Computed values

When orthorhombic Zn6Se4TeS [C222, orthorhombic] is calculated with SevenNet-l3i5 (machine-learned potential), the cell volume V is 575.0 Å³, the number of atoms in the cell is 24 and the volume per atom is 23.96 Å³. When tetragonal Mn2OSe [I-42d, tetragonal] is calculated with DFT (r2SCAN) (remark: not the ground state), the volume of the unit cell is 297.2 Å³, the number of formula units Z is 4 and the volume per atom is 18.58 Å³. When cubic Fe2NbSb [Fm-3m, cubic] is calculated with r2SCAN+rVV10, the volume of the unit cell is 232.5 Å³ and the number of atoms in the cell is 16. When trigonal GaSc2BBi4 [P3m1, trigonal] is calculated with DFT (PBE), the unit cell volume is 256.5 Å³ and the number of atoms in the cell is 8. When CuAlCl2Br2 [Cm] is calculated with PET-OMAD-S+D3(BJ) (machine-learned potential), the volume of the conventional unit cell is 254.7 Å³, the number of atoms in the cell is 12 and the volume per atom is 21.23 Å³. We ran vdW-DF on trigonal Au5CoSn6 [P-3m1, trigonal] and found that its cell volume (12 atoms) is 294.5 Å³ and its volume per atom is 24.54 Å³. When tetragonal RuPdGa2 [P4/mmm, tetragonal] is calculated with PET-MAD-S 1.6 (machine-learned potential), the unit cell volume is 55.13 Å³, the number of atoms in the cell is 4 and the volume per atom is 13.78 Å³. We ran r2SCAN+rVV10 on Mo2N [I41/amd] and found that its cell volume is 142.6 Å³ and its number of formula units Z is 4.